Computed values

Ba2Mn2As2O (space group C2/m)
functional: r²SCAN
electron effective mass along [010]: 0.54 m₀
me* at 10° from c: 0.72 m₀
conduction-band effective mass 10° off the bc-plane normal: 1.5 m₀

SrSe2O5 (space group P-1), at 600 K
functional: r²SCAN
κL ∥ a (within one 100 nm grain): 0.88 W/mK
phonon thermal conductivity in the b direction inside one 100 nm grain: 0.74 W/mK
c-axis κph within one 100 nm crystallite: 0.69 W/mK

NaOs2Br8 (space group P-1)
functional: r2SCAN+rVV10
density-of-states mass of conduction electrons: 9.2 m₀
CB effective density of states at 300 K: 7e+20 cm⁻³
energy offset of the next same-spin conduction band: 0.75 eV
hole mass: 2.6 m₀
hole DOS effective mass: 2.3 m₀
effective DOS Nv (T = 300 K): 8.7e+19 cm⁻³

tetragonal Ti3VFe4 (space group P4/mmm, tetragonal)
functional: r²SCAN
shear modulus μ: 74.2 GPa
Young's modulus: 181 GPa
Poisson's ratio σ: 0.22
mass density: 6.52 g/cc
bulk modulus B: 109 GPa
AU: 0.06

monoclinic Ba2Cu2In (space group C2/c, monoclinic)
functional: r²SCAN
number of electrons in occupied 5p states per Ba atom: 6.0
centroid of the occupied Ba 5p PDOS (EF = 0): -13.99 eV
number of electrons in occupied 3d states per Cu atom: 9.8
centroid of the occupied Cu 3d PDOS (EF = 0): -2.77 eV
number of electrons in occupied 5s states per In atom: 1.6
centroid of the occupied In 5s PDOS (EF = 0): -5.21 eV

VP2O7 (space group P21)
functional: r2SCAN+U
lattice vibrational free energy at 50 K: 98 meV per atom
lattice vibrational free energy at 100 K: 97 meV per atom
lattice vibrational free energy at 200 K: 91 meV per atom
lattice vibrational free energy at 298 K: 79 meV per atom
lattice vibrational free energy at 600 K: 12 meV per atom
lattice vibrational free energy at 1000 K: -126 meV per atom

tetragonal ThPb (space group I41/amd, tetragonal)
functional: r²SCAN
imaginary part of the interband dielectric function at 0.5 eV: 77
imaginary part of the interband dielectric function at 0.75 eV: 50
imaginary part of the interband dielectric function at 1 eV: 38
imaginary part of the interband dielectric function at 1.25 eV: 30
imaginary part of the interband dielectric function at 1.5 eV: 24
imaginary part of the interband dielectric function at 2 eV: 22

tetragonal Nd10OSe14 (space group I41/acd, tetragonal)
functional: GGA-PBE
ΔHf: -2.0 eV atom⁻¹

monoclinic CoRuTe4 (space group P21/c, monoclinic)
functional: r²SCAN
elastic constant C11: 191 GPa
elastic constant C12: 27.6 GPa
elastic constant C13: 27.7 GPa
elastic constant C22: 184 GPa
elastic constant C23: 41.4 GPa
elastic constant C33: 181 GPa

rhombohedral Mg3In2Se6 (space group R3, rhombohedral)
functional: r²SCAN
ΔHf: -1.1 eV atom⁻¹

rhombohedral ordered PbS0.8Te0.2 (space group R-3m, rhombohedral)
functional: HSE
volume per atom: 28 Å^3/atom

tetragonal trinickel silicide (space group I4/mmm, tetragonal), using the Ni3Ge cell parameters
functional: BLYP
density of states within about 0.2 eV of the Fermi energy: 0.636 states/eV per atom
average Fermi velocity: 3.757 10⁵ m/s
maximum local spin moment: 0.000 μB

orthorhombic Ba3GaSe4Cl (space group Pnma, orthorhombic)
functional: r2SCAN+rVV10
E above hull: 0.0 meV per atom
cohesive energy: 4.51 eV atom⁻¹
mass density: 5.06 g/cc

monoclinic Na4GaAl2Si3O12Br (space group Cc, monoclinic)
functional: HSE
calculated minimum direct energy gap: 5.93 eV

VMnIrNi (space group Pmmm), -2% uniaxial strain along [100]
functional: r²SCAN
remark: doubtful; without LO-TO splitting
highest-frequency Γ mode without LO–TO splitting: 282 cm^-1

Zn2GaAl9 (space group P4/mmm)
functional: r²SCAN
principal EFG component Vzz at the Ga site: 0.42 ×10²¹ V/m²
Ga-site field-gradient asymmetry parameter: 0.00
size of the Ga NMR quadrupolar coupling CQ: 1.74 MHz
highest-frequency Ga NQR line: 0.868 MHz

tetragonal Co2PdZn2 (space group I4/mmm, tetragonal), double counting: fixed, bands: r2scan, kelvin: 600
functional: r2SCAN+DMFT at 600 K with a fixed double counting
magnetic-ion character at the poorer band edge in DMFT, set to 0 if gapless or if a wide band determines the gap: 0.00 %

tetragonal ScMnPt2 (space group P4/mmm, tetragonal), under biaxial strain of -3.6% in the (001) plane
functional: GGA-PBEsol
ΔE vs. the undeformed cell: 34.20 meV per atom
mean biaxial stress (tension positive): -9.949 GPa

monolayer InSe on Cu(100)
functional: r2SCAN+rVV10 with HSE06 band edges
remark: this method failed a lab check: a barrier's change between two contacts, against spectra
n-SBH: 0.249 eV
p-SBH: 2.163 eV

orthorhombic LiSb3O4I2 (space group Amm2, orthorhombic)
functional: r2SCAN shifted to the HSE06 gap
calculated absorption onset relative to the band gap: 0.63 eV
direct-transition absorption onset at α = 10 × 10⁴ cm⁻¹: 3.06 eV
α at 589 nm (direct transitions only): 0.00 per μm
ideal solar cell efficiency for a 0.5 μm thick absorber with direct absorption only: 5.6 %

amorphous Al78B10Li7Si5 oxide
functional: r2SCAN+rVV10
remark: a learned potential made the glass
ρ: 2.919 g/cc
Young's modulus: 131.674 GPa
mean coordination of the cations: 4.368
mean bond length ⟨d⟩: 1.781 Å
energy of formation: -3.093 eV atom⁻¹

orthorhombic ordered NbAs0.25P0.75 (space group Pmm2, orthorhombic), under biaxial strain of -1.5% in the (001) plane
functional: r²SCAN
lowest optical-branch frequency at the BZ center (negative for an imaginary mode): 85.89 cm^-1

trigonal NaSrLaH6 (space group P3, trigonal)
functional: r²SCAN
CBM effective mass: 1.10 m₀

orthorhombic Rb2LiAsO4 (space group Cmc21, orthorhombic), at a temperature of 300 K
functional: r²SCAN
wavenumber below which modes carry 50% of the heat in a polycrystal with 100 nm grains: 45 cm^-1
wavenumber below which modes carry 90% of the heat in a polycrystal with 100 nm grains: 160 cm^-1

tetragonal In3P2Sb (space group I-4m2, tetragonal)
functional: PET-OMAD-S (machine-learned potential)
ΔHf: -0.1 eV atom⁻¹

CoPtB2 (space group Amm2), on the lattice of CoNiB2
functional: WC
calculated Eg: 0.0 eV

β-calcium orthosilicate (space group P21/c, monoclinic)
functional: evGW0
calculated Eg: 8.2 eV

monoclinic Sc4Mo2Ga3C3 (space group C2/c, monoclinic)
functional: r²SCAN
bulk elastic modulus: 135 GPa

orthorhombic YOsB2 (space group Pnma, orthorhombic)
functional: r²SCAN
calculated Eg: 0.0 eV
experiment: band gap 0 eV (B2LuRu type, a metal, no gap)

monoclinic Ge3As2P (space group C2/m, monoclinic)
functional: r²SCAN
bulk elastic modulus: 25 GPa

BaLaCuSe3 (space group Pnma), at 300 K
functional: r2SCAN+rVV10
median heat-carrier speed in the least thermally conductive direction: 1.5 km/s
median phonon lifetime (heat-carrying modes, minimum-κ direction): 15 ps

Na4NiPoO6 (space group P-1)
functional: r2SCAN+U
paramagnetic Curie temperature θp: 17 K